Computed values

crystal & method & remark & result \\
\hline
amorphous Ta57Ti43 oxide & r2SCAN+rVV10 & a learned potential made the glass & harmonic lattice specific heat C$_V$ at 500 K 0.448 J g⁻¹ K⁻¹; harmonic lattice specific heat C$_V$ at 600 K 0.464 J g⁻¹ K⁻¹ \\
56SnO$_2$–29.7ZnO–14.3In$_2$O$_3$ glass (mol%) & r2SCAN+rVV10 & a learned potential made the glass & harmonic lattice specific heat C$_V$ at 500 K 0.453 J g⁻¹ K⁻¹; harmonic lattice specific heat C$_V$ at 600 K 0.467 J g⁻¹ K⁻¹ \\
85.7HfO$_2$–14.3Nb$_2$O$_5$ glass (mol%) & r2SCAN+rVV10 & a learned potential made the glass & harmonic lattice specific heat C$_V$ at 100 K 0.126 J g⁻¹ K⁻¹; harmonic lattice specific heat C$_V$ at 150 K 0.189 J g⁻¹ K⁻¹; harmonic lattice specific heat C$_V$ at 200 K 0.239 J g⁻¹ K⁻¹; harmonic lattice specific heat C$_V$ at 250 K 0.277 J g⁻¹ K⁻¹; harmonic lattice specific heat C$_V$ at 300 K 0.305 J g⁻¹ K⁻¹; harmonic lattice specific heat C$_V$ at 400 K 0.341 J g⁻¹ K⁻¹ \\
27.9Al$_2$O$_3$–52.9HfO$_2$–19.1La$_2$O$_3$ glass (mol%) & r2SCAN+rVV10 & a learned potential made the glass & harmonic lattice specific heat C$_V$ at 100 K 0.148 J g⁻¹ K⁻¹; harmonic lattice specific heat C$_V$ at 150 K 0.222 J g⁻¹ K⁻¹; harmonic lattice specific heat C$_V$ at 200 K 0.281 J g⁻¹ K⁻¹; harmonic lattice specific heat C$_V$ at 250 K 0.326 J g⁻¹ K⁻¹; harmonic lattice specific heat C$_V$ at 300 K 0.359 J g⁻¹ K⁻¹; harmonic lattice specific heat C$_V$ at 400 K 0.403 J g⁻¹ K⁻¹ \\
55.1SnO$_2$–25.4In$_2$O$_3$–19.6Ga$_2$O$_3$ glass (mol%) & r2SCAN+rVV10 & a learned potential made the glass & harmonic lattice specific heat C$_V$ at 500 K 0.458 J g⁻¹ K⁻¹; harmonic lattice specific heat C$_V$ at 600 K 0.473 J g⁻¹ K⁻¹ \\
amorphous Hf78La14Si8 oxide & r2SCAN+rVV10 & a learned potential made the glass & harmonic lattice specific heat C$_V$ at 500 K 0.339 J g⁻¹ K⁻¹; harmonic lattice specific heat C$_V$ at 600 K 0.350 J g⁻¹ K⁻¹ \\
34.2Ta$_2$O$_5$–45.6SiO$_2$–20.1HfO$_2$ glass (mol%) & r2SCAN+rVV10 & a learned potential made the glass & harmonic lattice specific heat C$_V$ at 500 K 0.418 J g⁻¹ K⁻¹; harmonic lattice specific heat C$_V$ at 600 K 0.437 J g⁻¹ K⁻¹ \\
54HfO$_2$–24TiO$_2$–22ZrO$_2$ glass (mol%) & r2SCAN+rVV10 & a learned potential made the glass & harmonic lattice specific heat C$_V$ at 100 K 0.136 J g⁻¹ K⁻¹; harmonic lattice specific heat C$_V$ at 150 K 0.212 J g⁻¹ K⁻¹; harmonic lattice specific heat C$_V$ at 200 K 0.272 J g⁻¹ K⁻¹; harmonic lattice specific heat C$_V$ at 250 K 0.317 J g⁻¹ K⁻¹; harmonic lattice specific heat C$_V$ at 300 K 0.350 J g⁻¹ K⁻¹; harmonic lattice specific heat C$_V$ at 400 K 0.392 J g⁻¹ K⁻¹ \\